Calculated properties

NH4SbCl6 [C2/c] by r2SCAN+rVV10 → energy above hull 0.0 meV/atom, cohesive energy 2.92 eV/atom, density 2.69 g/cm³, formation energy with spin-orbit coupling -0.853 eV/atom
AuScS2 [P2/c] by r2SCAN → energy above hull 47 meV/atom, cohesive energy 4.71 eV/atom, density 5.86 g/cm³, formation energy with spin-orbit coupling -1.357 eV/atom
FrLi3S2 [C2/m] by r2SCAN → energy above hull 23 meV/atom, density 3.78 g/cm³, formation energy with spin-orbit coupling -1.397 eV/atom
TlGdZnSe3 [Cmcm] by r2SCAN+rVV10 → energy above hull 31 meV/atom, cohesive energy 4.03 eV/atom, density 6.84 g/cm³, formation energy with spin-orbit coupling -1.266 eV/atom